Calculated properties

According to DFT-r2SCAN, Rh3Ir [P63/mmc] (remark: doubtful: it includes the strain energy of another functional's geometry) has an energy of formation of 0.1 eV/atom.
According to r2SCAN+rVV10, RuCoS$_2$ [P-4m2] has a net moment of 0.0 μB/atom.
At the r2SCAN+U level, GeV$_2$O$_6$ [P-1] (at a temperature of 600 K) shows a frequency below which heat is carried (50%) of 103 cm-1 and a frequency below which heat is carried (90%) of 328 cm-1.
According to r2SCAN+rVV10, C9H11N3O2S [P-1] has a nearest neighbours (C–S) of 1.70 Å.
At the DFT-HSE06 level, UInLiCl$_6$ [P-31c] shows a sizes of the largest moments within atomic spheres (U) of 1.88 μB.
According to r2SCAN+rVV10, TaRbI$_6$ [F-43m] has an energy above hull of 43 meV/atom, a cohesive energy of 3.03 eV/atom, a density of 4.73 g/cm³ and a formation energy with spin-orbit coupling of -0.783 eV/atom.
At the r2SCAN+SOC level, negative charge carriers (e⁻) in InY$_3$O$_6$ [R-3] shows a Seebeck coefficient at 300 K (doping 1e+18 per cm³) of -396 μV/K, a Seebeck coefficient at 300 K (doping 1e+19 per cm³) of -206 μV/K and a Seebeck coefficient at 300 K (doping 1e+20 per cm³) of -65 μV/K.
At the DFT-r2SCAN level, a neutral Yb vacancy in YbTl [Pm-3m] (Yb-rich) shows a defect formation energy of 1.7 eV.